Simulation summary

junction between GaAs and GaAsSb (Sb fraction 0.375), coherently strained to (001)-oriented GaAs
functional: HSE06 with spin–orbit coupling
conduction band offset ΔE_c (positive if lower in GaAs): 0.103 eV
valence band offset ΔE_v (positive if lower in GaAs0.625Sb0.375): -0.549 eV
theoretical energy gap of GaAs: 1.304 eV
theoretical energy gap of GaAs0.625Sb0.375: 0.859 eV

Ta6Co16Si7 G phase
functional: r²SCAN
average volume per atom: 11.9 A^3/atom